Computed values

According to r2SCAN meta-GGA, trigonal NaZn₂ScS₄ (space group P3̄m1) has a cell volume of 159.9 Å³ and a number of formula units Z of 1.
At the DFT (PBEsol) level, Ti₅Al₂C₃ MAX phase shows a unit cell volume (hexagonal axes) of 387.3 Å³, a number of formula units Z of 3 and a volume per atom of 12.91 Å³.
According to PET-OMat-S (machine-learned potential), NaCl-type SnP has a unit cell volume of 175.4 Å³ and a number of atoms in the cell of 8.
According to r2SCAN meta-GGA, M-YTaO₄ has a conventional cell volume of 295.1 Å³, a number of formula units Z of 4 and a volume per atom of 12.30 Å³.
At the PET-OMat-S (machine-learned potential) level, orthorhombic Tl₄InP₃S₃ (space group Pmm2) shows a conventional cell volume (Z = 1) of 323.2 Å³ and a volume per atom of 29.38 Å³.
At the r2SCAN meta-GGA level, CaYSeS (space group R3m) shows a volume of the conventional unit cell (hexagonal axes) of 279.7 Å³, a number of formula units Z of 3 and a volume per atom of 23.31 Å³.
At the r2SCAN-L level, tetragonal Au₄CuGaAs (space group P4/mmm) shows a unit cell volume (7 atoms) of 126.6 Å³.
According to DFT-LDA, tetragonal MgCuP (space group P4/nmm) has a unit cell volume of 86.31 Å³ and a number of formula units Z of 2.
At the SevenNet-0 (machine-learned potential) level, orthorhombic TaNb₂VO₈ (space group C222) (remark: doubtful: it relaxed to a cell whose proportions differ from the given one's by over 8%) shows a volume of the conventional unit cell of 321.9 Å³, a number of atoms in the cell of 24 and a volume per atom of 13.41 Å³.
According to PET-OMat-S+D3(BJ) (machine-learned potential), orthorhombic ZrTi₃N₄Cl₄ (space group Cmm2) has a unit cell volume (24 atoms) of 411.9 Å³.
At the r2SCAN meta-GGA level, trigonal SrC₃F (space group P3̄m1) shows a volume of the unit cell of 130.4 Å³, a number of formula units Z of 2 and a volume per atom of 13.04 Å³.
According to r2SCAN+D4, triclinic LiCdInTeSe₂ (space group P1) has a cell volume V (12 atoms) of 345.5 Å³ and a volume per atom of 28.79 Å³.
According to r2SCAN+rVV10, orthorhombic WMoS₄ (space group Pmma) has a unit cell volume of 217.3 Å³, a number of atoms in the cell of 12 and a volume per atom of 18.11 Å³.
At the r2SCAN meta-GGA level, rhombohedral SmAgUO₅ (space group R3̄m) shows a volume of the unit cell (hexagonal axes, Z = 6) of 621.1 Å³.
According to r2SCAN+D4, monoclinic AsSBr (space group P2₁/m) has a volume of the conventional unit cell (6 atoms) of 153.9 Å³.
At the HSE06 hybrid DFT level, orthorhombic Cu₂HgSnSe₂Te₂ (space group Fmm2) shows a volume of the unit cell (32 atoms) of 885.1 Å³.
At the DFT (PBE) level, cubic Sc₃PtO (space group Pm3̄m) shows a unit cell volume of 81.35 Å³ and a number of formula units Z of 1.
At the r2SCAN meta-GGA level, tetragonal InSc₂Hf (space group P4/mmm) shows a unit-cell volume (4 atoms) of 91.12 Å³ and a volume per atom of 22.78 Å³.
At the MACE-MPA-0 (machine-learned potential) level, tetragonal CdPb₄Se₅ (space group I4/mmm) shows a conventional cell volume (20 atoms) of 580.8 Å³ and a volume per atom of 29.04 Å³.
According to PET-OMat-S (machine-learned potential), tetragonal CeMnSi (space group P4/nmm) has a cell volume of 111.5 Å³ and a number of formula units Z of 2.
At the DFT (PBEsol) level, tetragonal LiAgS (space group P4₂/ncm) shows a unit-cell volume of 219.4 Å³ and a number of atoms in the cell of 12.
According to r2SCAN meta-GGA, Zn2AsI (space group I-42d) has a unit cell volume of 436.8 Å³ and a number of atoms in the cell of 16.
At the HSE06 hybrid DFT level, tetragonal PtPdCuSn (space group I4̄m2) shows a cell volume V (8 atoms) of 123.5 Å³ and a volume per atom of 15.44 Å³.
At the rSCAN level, cubic Rh₂ZnAl (space group Fm3̄m) shows a volume of the conventional unit cell (Z = 4) of 213.0 Å³.
According to r2SCAN meta-GGA, tetragonal AcMgSi (space group P4/nmm) has a cell volume of 158.7 Å³, a number of atoms in the cell of 6 and a volume per atom of 26.45 Å³.
At the r2SCAN+rVV10 level, Bi2NiSiS6 (space group P21/c) shows a cell volume of 945.6 Å³ and a number of formula units Z of 4.
At the r2SCAN meta-GGA level, rhombohedral Hf₅C₄N (space group R3̄m) shows a conventional cell volume (hexagonal axes) of 370.2 Å³, a number of formula units Z of 3 and a volume per atom of 12.34 Å³.
At the HSE06 hybrid DFT level, Ce6Ga2ON (space group Fm-3m) (remark: doubtful) shows a unit cell volume (40 atoms) of 975.1 Å³.
According to optPBE-vdW, cubic Li₂PdAl (space group F4̄3m) has a unit cell volume (Z = 4) of 228.7 Å³.
According to DFT (PBEsol), trigonal SiC (space group P3̄m1) has a conventional cell volume (Z = 6) of 127.6 Å³.
At the r2SCAN meta-GGA level, tetragonal KTl₂InF₆ (space group I4/m) shows a volume of the unit cell of 369.0 Å³ and a number of formula units Z of 2.
At the HSE06+D3 level, MgPd7Se16O40 (space group P-1) shows a unit cell volume (64 atoms) of 913.9 Å³ and a volume per atom of 14.28 Å³.